Simulation summary

When a (130) slab of Ni4GaGe (Pmc2_1) (spin-unpolarized) is calculated with r2SCAN+rVV10, the E_vac − EF is 4.98 eV.
We ran PET-OMat-S (machine-learned potential) on Ti3Cu4 (I4/mmm) (+1.5% uniaxial strain along [110], other dimensions held) and found that its strain energy is 2.217 meV per atom and its uniaxial tensile stress (negative in compression) is 3.382 GPa.
When oxygen-site fluorine (F(O)) in benzene chromium tricarbonyl (P2_1/m) (Wyck. 4f, x/a = 0.43, y/b = 0.06, z/c = 0.28) is calculated with HSE, the ε(+/0) − Ev is 1.69 eV, the Ec − ε(+/0) is 2.48 eV, the ε(0/-) − Ev is 3.71 eV and the Ec − ε(0/-) is 0.47 eV.
When Sr4Cu2Fe3O8Se2 (I4/mmm) is calculated with r²SCAN, the occupation n_4p per Se atom is 5.0 and the band center ε_4p − EF of occupied Se states is -3.42 eV.
When MnFeAl4N6 (R3m) is calculated with GGA-PBEsol (remark: the magnetic order is undecided), the total magnetic moment per atom is 0.12 μB/atom.
We ran r2SCAN+U on Ba2CaBi2CuF14 (C2/c) and found that its magnitude of the Cu spin magnetic moment with spin-orbit coupling is 0.80 μB and its total spin mag. moment incl. SO coupling is 1.00 μB per formula unit.
We ran r²SCAN on TaNbNi (Fddd) and found that its free-carrier plasma frequency is 2.81 eV, its r.m.s. Fermi speed is 2.00 ×10⁵ m/s, its ρλ is 13.9 ×10⁻¹⁶ Ω m², its ħω_p,min is 2.50 eV, its maximum plasma energy ħω_p is 2.97 eV and its ρλ along the most favorable axis is 12.1 ×10⁻¹⁶ Ω m².
When Ca2CuAl7 (P-4m2) is calculated with r²SCAN, the spectral reflectance R(λ) at 450 nm is 66 %, the spectral reflectance R(λ) at 550 nm is 61 %, the spectral reflectance R(λ) at 633 nm is 59 % and the spectral reflectance R(λ) at 650 nm is 58 %.
When Ni3W7O20 (Cmmm) is calculated with r²SCAN, the theoretical density is 9.19 g cm⁻³ and the cohesive energy per atom is 6.23 eV per atom.
We ran r²SCAN on SrGa2As2O7 (R32) and found that its static relative permittivity is 9.4.
When CaMnSnBr6 (P-31c) is calculated with r2SCAN+U+rVV10, the occupation n_3d per Mn atom is 5.2, the centroid of the occupied Mn 3d PDOS (E_VBM = 0) is -3.58 eV, the occupation n_5s per Sn atom is 2.0, the centroid of the occupied Sn 5s PDOS (E_VBM = 0) is -4.96 eV, the occupation n_5p per Sn atom is 1.4 and the occupation n_4p per Br atom is 5.6.
When strontium-site lithium (Li(Sr)) in ordered Sr0.25Ca0.75O (Pm-3m) (defect formation energy minimized over growth conditions) is calculated with r2SCAN with HSE06 band edges (remark: further charges may be stable), the energy of formation for net charge +1 with the electron chemical potential at the VBM is 2.06 eV, the energy of formation for net charge 0 with the electron chemical potential at the VBM is 1.35 eV and the energy of formation for net charge -1 with the electron chemical potential at the VBM is 2.26 eV.
When SiO2 (001) (P4_12_12) on rhombohedral Al2O3 (01-12) is calculated with r2SCAN+rVV10 with HSE06 band edges, the barrier height for holes going from the film to the substrate is -0.426 eV and the barrier height for electrons going from the substrate to the film is -1.07 eV.
We ran BEEF-vdW on Ta2Co (I4/mcm) and found that its wavenumber of the lowest-lying optical phonon at the Brillouin zone centre (negative if imaginary) is 96.08 cm⁻¹.
We ran G0W0+BSE on Ca3Nb2O8 (R-3m) and found that its binding energy of the first direct exciton is 0.806 eV, its photon energy of the first optically allowed exciton resonance is 5.536 eV and its refractive index n at 589 nm with electron-hole interaction is 1.952.
We ran HSE06+SOC on holes in BaSrMgP2 (Cmc21) and found that its Seebeck coefficient S at T = 900 K and doping concentration 1e+18 cm⁻³ is 690 μV/K, its Seebeck coefficient S at T = 900 K and doping concentration 1e+19 cm⁻³ is 493 μV/K, its Seebeck coefficient S at T = 900 K and doping concentration 1e+20 cm⁻³ is 301 μV/K and its Seebeck coefficient S at T = 900 K and doping concentration 1e+21 cm⁻³ is 138 μV/K.
We ran r²SCAN on Mn2CoGa (Imm2) and found that its density of states at the Fermi energy is 0.29 per eV per atom.
When ordered ZnS0.25Te0.75 (Cm) is calculated with r²SCAN, the wavenumber of the lowest-lying optical phonon at the Brillouin zone centre (negative if imaginary) is 46.39 cm⁻¹.
When Mg2C3 (Pnnm) is calculated with AM05, the median photon energy hν for optical transitions is 4.635 eV.
When antisite titanium on the strontium sublattice (Ti(Sr)) in Sr2TiO(PO4)2 (Cc) (4a site at (0, 0.38, 0.5)) is calculated with HSE (remark: further charges may be stable), the ε(2+/+) − Ev is 2.16 eV, the Ec − ε(2+/+) is 2.38 eV, the ε(+/0) − Ev is 3.97 eV and the Ec − ε(+/0) is 0.56 eV.
We ran r²SCAN on MnPt2Ag (P4/mmm) and found that its ⟨q_Bader⟩(Mn) is 1.01 e, its ⟨q_Bader⟩(Pt) is -0.62 e and its ⟨q_Bader⟩(Ag) is 0.22 e.
We ran PBEsol+D3(BJ) on C15H15N3O2 (P-1) (at 1 GPa) and found that its directionally averaged hole effective mass (harmonic mean) is 2.514 m₀.
When the (221) surface of Ni5Al3 (Cmmm) (ending in NiAl over Ni3Al) is calculated with r²SCAN, the Δz of surface Ni (positive away from the slab center) is -0.13 Å and the Δz of surface Al (positive away from the slab center) is 0.03 Å.
We ran r2SCAN with HSE06 band edges on a vacancy on the tin sublattice (V(Sn)) in TiSnO4 (I4_1md) (defect formation energy minimized over growth conditions) (remark: further charges may be stable) and found that its E_form (EF at midgap) is 4.52 eV.